Within r2SCAN+rVV10, Cs3Hg2CdCl9 [#164] is found to have a m*_DOS (electrons) of 0.20 m₀, a 300 K effective density of conduction-band states N_C of 2.2e+18 cm⁻³, an energy separation to the next conduction band of 3.23 eV, an effective mass of a hole (m*_h) of 0.64 m₀, a m_dh* of 4.0 m₀ and a hole effective density of states (Nv) at 300 K of 2e+20 cm⁻³.
Sr2MgBiSb [#36] was studied in r2SCAN+rVV10, where its Bi a-axis RMS displacement at 298 K equals 0.095 Å, its root mean square displacement (RMSD) of Bi along the crystallographic b axis at 298 K equals 0.108 Å, its rms displacement of Bi along c at 298 K equals 0.168 Å, its Sb a-axis RMS displacement at 298 K equals 0.094 Å, its root mean square displacement (RMSD) of Sb along the crystallographic b axis at 298 K equals 0.111 Å and its rms displacement of Sb along c at 298 K equals 0.105 Å.
Within PBEsol, Mg2PbGePAs3 [P1] is found to have a calculated E_g (direct) of 0.432 eV.
Within r2SCAN+U, CdV2(P2O7)2 [P-1] is found to have a maximum phonon frequency of 1302 1/cm, a frequency of the uppermost LO branch as q → 0 of 1292 1/cm, an arithmetic mean of the phonon frequencies of 505 1/cm, a Debye temp. (from avg. phonon frequency) of 969 K, a largest phonon band gap of 151 1/cm and a zero-point energy of 94.0 meV/atom.
Within r2SCAN+U+rVV10, a Bi2NiO6(103) slab [#136] is found to have a surface energy γ of 1.27 J/m².
Within r2SCAN+rVV10 shifted to the HSE06 gap, K2DySbTe4 [#10] is found to have a n(589 nm) nearly ⊥ ab of 3.17, an index of refraction at 589 nm along a principal axis tilted 3° from a of 4.29 and a refractive index at 589 nm for light polarized along b of 4.38.
The point defect Vac_O[0] in K2HfO3 [#193] (O-rich limit) was studied in r2SCAN, where its ΔE_f equals 6.96 eV.
Within r2SCAN, SrMg2In [P4/nmm] is found to have a Sr 4d partial density of states at the Fermi level per eV per Sr atom of 0.50, an In 5s partial density of states at the Fermi level per eV per In atom of 0.027 and an In 5p partial density of states at the Fermi level per eV per In atom of 0.85.
Within PBEsol, AlPb2NbO6 [#38] is found to have a volume per atom of 12.2 Å³ per atom.
Within r2SCAN+rVV10, Pn-3m SiC2N4(100) on F-43m YNiBi(110), fit 3 is found to have an ideal work of separation (W_sep) of 1.53 J/m², a shortest interatomic distance across the interface of 1.98 Å and an interfacial dipole of 2.18 eV.
La6AgSe5 [C2/m] was studied in r2SCAN+rVV10, where its plasma frequency ω_p equals 2.16 eV, its RMS Fermi velocity equals 2.92 ×10⁵ m/s, its ρ_0 × λ equals 33.3 ×10⁻¹⁶ Ω m², its minimum plasma frequency equals 1.99 eV, its largest intraband plasma frequency equals 2.32 eV and its ρλ product along the best axis equals 29.1 ×10⁻¹⁶ Ω m².
Within r2SCAN, Sc3CoAl [C2/m] is found to have a net magnetic moment μ of 0.00 μB/atom.
Within r2SCAN with HSE06 band edges, the point defect H_i in IrV3O9 [#15] (under the most favorable growth conditions for the defect) is found to have an E_form at the VBM (q = +1) of -0.23 eV and an E_form at the VBM (q = 0) of 0.59 eV.
Zn16Sn16As8P23N [#3] was studied in r2SCANh, where its volume per atom equals 22.8 Å³ per atom.
La2NiAu3 [#25] was studied in r2SCAN, where its heat of formation equals -0.72 eV atom⁻¹.
Within HSE06, ZnMnP2O7 [#2] is found to have a size of the largest magnetic moment inside any manganese atomic sphere of 4.23 μ_B.
Within HISS, a (10-10)-oriented film of Mg3Y3Zn2Al (slab thickness of about 13 Å, surface indexed in the ordered cell) is found to have a calculated bandgap of 0.00 eV.
CaLaGa4 [#216] was studied in r2SCAN+SOC, where its DOS within ~0.4 eV of E_F equals 0.497 states/eV per atom.
Sc4Pt3Ga [R-3m] was studied in r2SCAN, where its calculated bandgap equals 0.00 eV.
Within HSE06, Rb5LiO2Se [#123] is found to have a calculated bandgap of 2.05 eV.
CaRu2O6 [#162] was studied in r2SCAN, where its heat capacity per unit mass at constant volume and 298 K equals 0.500 J/g·K.
In4NPAs2 [#111] was studied in r2SCAN, where its lowest optical phonon frequency at Γ (imaginary shown as negative) equals 62.33 1/cm.
Mn2Ru [P63/mmc] was studied in r2SCAN, where its average partial charge on manganese by Bader partitioning equals 0.24 e and its average partial charge on ruthenium by Bader partitioning equals -0.48 e.
a CaCo2As2(103) slab [#139] (top layer Co, then As) was studied in r2SCAN, where its mean in-plane tensile surface stress equals 0.9 N/m.
BaLaMg2 [Pmm2] was studied in r2SCAN, where its absolute value of the nuclear quadrupole coupling constant of lanthanum equals 8.33 MHz and its highest pure quadrupole resonance frequency of lanthanum equals 1.73 MHz.
Within r2SCAN+rVV10, Cs4BaU3S12 [#229] is found to have a cohesive energy (E_coh) of 4.57 eV atom⁻¹, a theoretical density of 4.85 g cm⁻³ and a formation energy with SOC of -1.571 eV atom⁻¹.
Within r2SCAN, Y3MgIn [#63] is found to have an average volume of yttrium atoms by Bader partitioning of 23.3 Å^3, an average volume of magnesium atoms by Bader partitioning of 24.4 Å^3 and an average volume of indium atoms by Bader partitioning of 44.3 Å^3.
P-3m1 ZrS2(0001) grown on P63mc MgTe(10-10) was studied in r2SCAN+rVV10 with HSE06 band edges, where its VBO (ZrS2 − MgTe) equals -0.763 eV and its CBO (ZrS2 − MgTe) equals -2.20 eV.
ZnCrF5 [#14] was studied in r2SCAN+U, where its average spin moment per Cr atom including induced moments equals 3 μ_B.
Ti2AlRuN4 [#187] was studied in HSE06, where its volume per atom equals 9.4 Å³ per atom.
Within r2SCAN+rVV10, I4mm Pb2ZrTiO6(100) [perovskite (110)] on F-43m CdTe(110) is found to have a shortest interatomic distance across the interface of 2.18 Å.
Cu2PdF6 [#15] was studied in r2SCAN, where its energy above the hull (EAH) equals 112 meV/atom, its cohesive energy (E_coh) equals 3.49 eV atom⁻¹ and its theoretical density equals 4.80 g cm⁻³.